With PET-OMat-S (machine-learned potential), we obtain for Rb2GeClBr3 in Immm a unit cell volume of 514.2 Å³ and a number of atoms in the cell of 14.
Calculations on Mn4WTa5 in P4/mmm with HSE06 yield a unit-cell volume of 147.2 Å³ and a number of formula units Z of 1.
With rev-vdW-DF2, we obtain for BiSb5Se2Te7 in Cm a unit cell volume of 959.2 Å³, a number of atoms in the cell of 30 and a volume per atom of 31.97 Å³.
With r2SCAN+rVV10, we obtain for Pd2O5S in I4_1/a a unit-cell volume (Z = 12) of 1144 Å³ and a volume per atom of 11.92 Å³.
Calculations on AlZn2SrGe in I4mm with LAK yield a unit cell volume (Z = 2) of 210.6 Å³ and a volume per atom of 21.06 Å³.
Calculations on Ba4Pt2Zn in Cm with r2SCAN yield a cell volume V of 1027 Å³ and a number of formula units Z of 4.
Calculations on In2Ni3S2 in R-3m with PBEsol yield a cell volume V (hexagonal axes) of 328.3 Å³ and a number of atoms in the cell of 21.
With r2SCAN, we obtain for ZrNb2Fe9 in P3m1 a cell volume (Z = 1) of 163.9 Å³ and a volume per atom of 13.66 Å³.
With r2SCAN, we obtain for SnFe in P4/mmm a unit cell volume (2 atoms) of 33.10 Å³.
Calculations on CdSiN2 in R3m with PBE+D3 yield a conventional cell volume (hexagonal axes, Z = 3) of 147.7 Å³.
With r2SCAN, we obtain for PtFe in Pmma a volume of the conventional unit cell of 56.00 Å³, a number of formula units Z of 2 and a volume per atom of 14.00 Å³.
With r2SCAN, we obtain for Al4ZnNi in I4_1/amd a volume of the conventional unit cell of 384.0 Å³ and a number of formula units Z of 4.
Calculations on BeCO3 in P2_1 with HSE06 yield a volume of the conventional unit cell (Z = 2) of 91.90 Å³ and a volume per atom of 9.190 Å³.
With r2SCAN, we obtain for ZnCo2MnN in P4/mmm a cell volume V of 54.55 Å³ and a number of atoms in the cell of 5.
Calculations on TaBiBa2O6 in Amm2 with MACE-MPA-0 (machine-learned potential) yield a unit cell volume of 346.8 Å³ and a number of atoms in the cell of 20.
Calculations on NaCuSO4F in C2/c with r2SCAN yield a cell volume V of 372.8 Å³ and a number of formula units Z of 4.
With PBEsol, we obtain for TiMg2O4 in Imma a cell volume of 598.3 Å³ and a number of formula units Z of 8.
With HSE06, we obtain for BiAcK2Te4 in P2/m a unit cell volume of 316.1 Å³ and a number of atoms in the cell of 8.
With PET-OMat-S (machine-learned potential), we obtain for NiPtGe2 in P2_1/m a unit cell volume (8 atoms) of 122.7 Å³ and a volume per atom of 15.33 Å³.
Calculations on Ni2CoBa6Ge3 in Cm with r2SCAN (remark: doubtful) yield a unit cell volume of 874.8 Å³ and a number of formula units Z of 2.
Calculations on NiPtCo3Fe5 in Amm2 with PET-OMat-S (machine-learned potential) yield a cell volume (Z = 2) of 236.4 Å³ and a volume per atom of 11.82 Å³.
With PET-MAD-S 1.6 (machine-learned potential), we obtain for HfGe in Fm-3m a cell volume of 156.0 Å³ and a number of formula units Z of 4.
With HSE06, we obtain for ZrK2Cl4Br2 in I4/m a volume of the conventional unit cell of 572.3 Å³ and a number of formula units Z of 2.
With r2SCAN+D3(BJ), we obtain for spinel Ga2CdO4 in Fd-3m a unit cell volume (Z = 8) of 633.8 Å³.
Calculations on AuMo3 in Pm-3n with HSE03 yield a cell volume of 125.2 Å³ and a number of atoms in the cell of 8.
Calculations on Al4S4TeSe in Cm with PET-MAD-S 1.6+D3(BJ) (machine-learned potential) yield a volume of the unit cell of 446.6 Å³ and a number of formula units Z of 2.
With r2SCAN, we obtain for Co2CuGe3 in Cmmm a unit-cell volume (Z = 2) of 168.5 Å³ and a volume per atom of 14.04 Å³.
With r2SCAN-L, we obtain for InS in I4/mcm a cell volume of 410.2 Å³ and a number of formula units Z of 8.
With r2SCAN+D4, we obtain for K2Ca(CO3)2 in R-3m a unit-cell volume (hexagonal axes) of 446.8 Å³ and a number of formula units Z of 3.
With PBEsol, we obtain for In2Te5 in I4/m a cell volume V of 460.7 Å³ and a number of formula units Z of 2.
Calculations on CuZrSiAs in P4/nmm with r2SCAN yield a unit-cell volume of 129.3 Å³ and a number of atoms in the cell of 8.
Calculations on Sn2InCu in P4/mmm with PBEsol yield a unit cell volume of 88.28 Å³ and a number of formula units Z of 1.